{"formula": "Pb2Cd2S3Se", "sg": "P4/mmm", "xc": "GGA-PBEsol", "volume of the conventional unit cell [Å³]": 188.0, "number of atoms in the cell": 8, "volume per atom [Å³]": 23.50}
{"formula": "Rb6GaAlO6", "sg": "Cm, monoclinic", "xc": "DFT-LDA", "volume of the conventional unit cell [Å³]": 509.6, "number of formula units Z": 2}
{"formula": "LaAlBr6", "sg": "Fm-3m, cubic", "xc": "r²SCAN", "volume of the conventional unit cell (Z = 4) [Å³]": 1272}
{"formula": "GeAs2Te4", "sg": "Cm, monoclinic", "xc": "r2SCAN+rVV10", "volume of the conventional unit cell (Z = 2) [Å³]": 391.8}
{"formula": "YRuZn2", "sg": "I4/mmm", "xc": "r²SCAN", "volume of the conventional unit cell [Å³]": 133.9, "number of atoms in the cell": 8}
{"formula": "Sr3Ag3In", "sg": "C2/m, monoclinic", "xc": "r²SCAN", "volume of the conventional unit cell [Å³]": 848.4, "number of formula units Z": 4, "volume per atom [Å³]": 30.30}
{"formula": "Hg6S3SeTe2", "sg": "P3m1", "xc": "PW91", "volume of the conventional unit cell [Å³]": 356.1, "number of atoms in the cell": 12}
{"formula": "MoHg7As7P6", "sg": "R3, rhombohedral", "xc": "r2SCAN+rVV10", "volume of the conventional unit cell (hexagonal axes, Z = 3) [Å³]": 1507}
{"formula": "Tl2LiSbI6", "sg": "Fm-3m", "xc": "GGA-PBEsol", "volume of the conventional unit cell (40 atoms) [Å³]": 1539}
{"formula": "Cs3Bi2Ta3O12", "sg": "R-3m, rhombohedral", "xc": "r²SCAN", "volume of the conventional unit cell (hexagonal axes) [Å³]": 1230, "number of atoms in the cell": 60}
{"formula": "TiO2", "sg": "P42/nmc", "xc": "r2SCAN+SOC", "volume of the conventional unit cell [Å³]": 59.03, "number of atoms in the cell": 6}
{"formula": "In3PAsSb", "sg": "Imm2", "xc": "PET-MAD-S 1.6 (machine-learned potential)", "volume of the conventional unit cell [Å³]": 354.1, "number of atoms in the cell": 12}